Computed values

| formula | space group | system | theory | remark | result |
|---|---|---|---|---|---|
| SnGeVO₆ | P4₂nm | - | r2SCAN+U | - | energy above the convex hull 24 meV/atom; calculated density 6.02 g cm⁻³; formation enthalpy with spin-orbit coupling -2.092 eV/atom |
| Dy(SeO₃)Cl | Pnma | temperature: 600 K | r²SCAN | - | v_median of heat carriers along the axis of smallest κ 1.5 km s⁻¹; median lifetime of heat-carrying phonons along the direction of lowest thermal conductivity 4.3 ps |
| alpha-quartz SiO₂ | P3₂21 | complex of lithium in an interstitial position and the silicon vacancy | PBE0 | the host may rearrange around v_Si–Li_i(-1); the host may rearrange around v_Si(-2) | binding energy of the complex (isolated defects minus complex) for V_Si[-2] + Liᵢ[+1] → (V_Si–Liᵢ)[-1] 3.95 eV |
| intermetallic PdCu₂ | P3̄m1 | - | SevenNet-0 (machine-learned potential) | - | softest optical mode frequency at q = 0 (negative if unstable) 71.81 1/cm |